Calculations on ZrGeF6 (Fm-3m) with DFT-r2SCAN yield an energy separation between the two highest valence bands of 2.69 eV.
Calculations on NaLiCaCl4 (Imma) with r²SCAN+rVV10 yield an energy separation between the two highest valence bands of 0.00 eV.
Calculations on Fr2LiYI6 (Fm-3m) with r²SCAN+rVV10 yield an energy separation between the two highest valence bands of 0.00 eV.
Calculations on RbAg2Br3 (Cmcm) with r²SCAN+rVV10 yield an energy separation between the two highest valence bands of 0.16 eV.
With r²SCAN+rVV10, we obtain for Na2Li3TlBr6 (C2/m) an energy separation between the two highest valence bands of 1.08 eV.
Calculations on KPbTbBr6 (P-31c) with r²SCAN+rVV10 yield an energy separation between the two highest valence bands of 0.00 eV.
Calculations on BPBr6 (Pnma) with r²SCAN+rVV10 yield an energy separation between the two highest valence bands of 0.00 eV.
Calculations on CH3NH3AsO2·H2O (P21) with r²SCAN+rVV10 yield an energy separation between the two highest valence bands of 0.76 eV.
With DFT-r2SCAN, we obtain for Y3Cu3Sb4 (I-43d) an energy separation between the two highest valence bands of 0.00 eV.
Calculations on Fr3Ca2I2Cl5 (I4/mmm) with r²SCAN+rVV10 yield an energy separation between the two highest valence bands of 0.00 eV.
With DFT-r2SCAN, we obtain for NiPd3S4 (P42/m) an energy separation between the two highest valence bands of 0.00 eV.